Calculations on Pa-3 SrN2O6(100) on F-43m AlP(100) with r2SCAN+rVV10 with HSE06 band edges yield a valence-band offset (film minus the substrate) of -4.09 eV and a conduction-band offset (film minus the substrate) of -0.578 eV.
With Boltzmann equation in PET-MAD, on a structure that the potential relaxed and DFT didn't, we obtain for Al2SnSe in I-42d, no. 122 (temperature: 300) an average κL at 300 K (MLIP, BTE) of 8.53 W/mK, a lattice thermal conductivity along the most conductive direction at 300 K from the Boltzmann transport equation with a machine-learned potential of 8.95 W/mK, a lowest principal lattice thermal conductivity (LTC) at 300 K from a phonon BTE calculation with a machine learning potential (MLP) of 7.69 W/mK, a κL anisotropy (max/min) at 300 K from the phonon BTE with an ML potential of 1.16, an average isotopically pure lattice thermal conductivity at 300 K (BTE, machine-learning potential) of 8.78 W/mK and an average phonon linewidth-to-frequency ratio at 300 K from the Boltzmann transport equation with a machine-learned interatomic potential of 1.06 %.